At the r2SCAN meta-GGA level, Co₃Cu (space group R-3m) shows a mass density of 9.10 g/cm3, an atomisation energy per atom of 4.48 eV atom⁻¹ and a density of states at the Fermi energy of 0.61 per eV per atom. According to r2SCAN meta-GGA, Cr₃Se₂S₂ (space group C2/m) has a bulk modulus K of 79 GPa. At the vdW-DF3-opt1 level, an In substitutional on Si (In_{Si}) in Sc₆SiS₅ (space group C2/m) (1 in 4) (remark: doubtful: it includes the strain energy of another functional's geometry) shows a substitution energy of 1.77 eV. According to DFT (PBEsol), Sr4SSe3 (space group Cmmm) has a frequency of the lowest Γ-point optical mode (negative values denote imaginary frequencies) of 69.89 cm^-1, a mean electronic dielectric constant ε∞ of 5.264 and a n_avg (long-wavelength limit, mean over directions) of 2.294. According to r2SCAN shifted to the HSE06 gap, Tl₂ZnSnF₆ (space group R-3) has a no(589 nm) of 1.95 and a n (E ∥ c, λ = 589 nm) of 1.98. According to r2SCAN+U, Mg₃VO₄ (space group I4/mmm) has a bulk modulus K of 172 GPa. According to r2SCAN meta-GGA, Na₂GeO₃ (space group Cmc2₁) has a nearest-neighbour bond length d(Ge–O) of 1.72 angstrom and a nearest-neighbour bond length d(Na–O) of 2.29 angstrom. At the r2SCAN meta-GGA level, Y7Ge3N2 (space group Cmmm) shows a volume-specific absorption cross-section σ_abs/V of a small sphere in H₂O (400–700 nm) of 15 μm²/μm³ and a volume-specific absorption cross-section σ_abs/V of a small sphere in H₂O (700–1350 nm) of 8.8 μm²/μm³. According to r2SCAN meta-GGA, Sr2NpPuO6 (space group P21/c) has an n-type DOS effective mass of 8.3 m₀, an effective DOS Nc (T = 300 K) of 6e+20 cm^-3, an E(next same-spin CB) − E(lowest CB) of 0.00 eV, an energy separation to the opposite-spin conduction band minimum of 1.12 eV, an effective hole mass of 4.8 m₀ and a valence band DOS mass of 2.5 m₀. At the r2SCAN shifted to the HSE06 gap level, LaAu₂O₄ (space group C2/c) shows a calculated absorption threshold measured from the band-gap energy of 0.05 eV, a direct absorption onset at α = 10 μm⁻¹ of 2.04 eV, an absorption coefficient at 589 nm from direct transitions of 12 per μm and an ideal solar conversion efficiency of a 0.5 micron thick PV cell without phonon-assisted absorption of 22.5 %. According to r2SCAN meta-GGA, Ba₃Pd₇Pt₂ (space group R-3m) has a density of states at the Fermi level with spin-orbit coupling of 0.72 per eV per atom. According to r2SCAN with HSE06 band edges, Ti on Ga2AsSb(110) (remark: this method failed a lab check: a barrier's change between two contacts on one III–V crystal; this method failed a lab check: a barrier's change between two nitrides or other such compounds on Si or Ge) has an electron barrier height of 0.09 eV and a hole barrier height of 0.32 eV. According to r2SCAN meta-GGA, TaVSi₄ (space group P2) has a 5d orbital population per Ta atom (occupied states) of 4.5, a Ta 5d-band center vs. EF (occupied states) of -3.21 eV, a 3d orbital population per V atom (occupied states) of 4.2, a V 3d-band center vs. EF (occupied states) of -2.08 eV, a 3p orbital population per Si atom (occupied states) of 2.7 and a Si 3p-band center vs. EF (occupied states) of -4.69 eV. In the lab, CaMn0.5Ta0.5O3 (alloy, orthorhombic perovskite, Pnma) shows a density of 5.811 g/cm³ (X-ray density). At the r2SCAN+U level, Ca₂MnTaO₆ (space group P2₁/m) shows a rigidity modulus of 85.4 GPa, a Young's modulus of 217 GPa, a negative ratio of transverse to axial strain of 0.27, a mass density of 5.80 g/cm3, a bulk modulus of 156 GPa and a universal anisotropic index of 0.30. According to r2SCAN meta-GGA, Chevrel-phase CeMo₆Se₈ has a net spin moment of 0.03 μB per atom. At the HSE06 hybrid DFT level, neutral interstitial O (Oᵢ) in Ga₄Al₄N₇As (space group Cm) (32-atom cell) shows a density of states within about 0.4 eV of the Fermi energy of 0.000 states/eV per atom. According to r2SCAN+rVV10, Na₅P₃O₁₀·6H₂O (space group P-1) has a 11 component of the elastic stiffness tensor in Voigt notation of 61.3 GPa, a 12 component of the elastic stiffness tensor in Voigt notation of 23.9 GPa, a 13 component of the elastic stiffness tensor in Voigt notation of 36.8 GPa, a 22 component of the elastic stiffness tensor in Voigt notation of 56.8 GPa, a 23 component of the elastic stiffness tensor in Voigt notation of 24.3 GPa and a 33 component of the elastic stiffness tensor in Voigt notation of 63.5 GPa. At the optB88-vdW level, LaHCl₂ (space group R3m) shows a volume of 22.6 Å³ per atom. At the r2SCAN meta-GGA level, the (11-22) face of Ti₅Sn₃O (space group P6₃/mcm) shows an E_vac − EF of 4.01 eV. At the r2SCAN meta-GGA level, MgGa2 on CdZnTe2(001) shows a specific interfacial energy of -0.02 J/m^2. According to HSE06 hybrid DFT, Li on Ga's site next to Li on Ga's site in wurtzite GaN (space group P63mc) (remark: Li_Ga–Li_Ga(-4) may not be converged) has an association energy for EF at the CBM (positive means attraction) of -1.99 eV. At the r2SCAN+rVV10 level, Y₂Sc₂ZrP₃ (space group C222₁) shows a mass density of 4.80 g/cm3, a ΔE vs. competing phases of 95 meV atom⁻¹, an atomisation energy per atom of 5.53 eV atom⁻¹ and a density of states at the Fermi energy of 0.41 per eV per atom. According to DFT (PBEsol), the (110) surface of Y5NiAu4 (space group P4/mmm) (5.0 Å film) has a calculated bandgap energy of 0.00 eV. According to r2SCAN meta-GGA, Sc₃MgCd₄ (space group Im-3m) has a net spin moment of 0.00 μB per atom. At the r2SCAN meta-GGA level, Na₄NpO₅ (space group I4/m) (at 300 K) shows a third- to second-order force ratio F3/F2 in percent at classical thermal displacements of 16, a four-phonon scattering as a percentage of all scattering of heat-carrying phonons of 14 and a wave-like tunneling share of κL in percent of 5. According to DFT (PBEsol), RbBeCl₃ (space group Cmc2₁) (+0.8% uniaxial strain along [001]) has a volume of 27.0 Å³ per atom. According to r2SCAN+rVV10, Cs₂Pb₂TeSe₂ (space group C2/m) has an n-type DOS effective mass of 0.58 m₀, an effective DOS Nc (T = 300 K) of 1.1e+19 cm^-3, an energy separation between the two lowest conduction bands of 1.29 eV, an effective hole mass of 0.80 m₀, a valence band DOS mass of 2.2 m₀ and a NV (300 K) of 8.2e+19 cm^-3. At the r2SCAN meta-GGA level, Ni₃Sn₂As₂ (space group R-3m) shows a bandgap calculated with spin–orbit coupling (SOC) of 0.00 eV. According to r2SCAN meta-GGA, TmPtGa (space group Pnma) has a bare Drude plasma energy of 4.40 eV, a lowest bare plasma energy over all polarisations of 3.56 eV, an energy of the lowest-lying plasmon of 14.76 eV, a plasmonic FOM (−Re ε/Im ε) at 633 nm of 0.12, a solar-weighted absorptance of an optically thick sample of 41 % and a visible light transmission (VLT) through a 10 nm film of 37 %. According to HSE06 hybrid DFT, Ta3C2 (space group R-3c) has a calculated bandgap energy of 0.00 eV. According to r2SCAN+U, AgCuFeO₄ (space group C2/m) has a bulk modulus K of 114 GPa. At the r2SCAN+U level, Ca2CoPtO6 (space group P-1) (remark: has imaginary modes) shows a wavenumber of the most imaginary phonon mode of -122 cm^-1.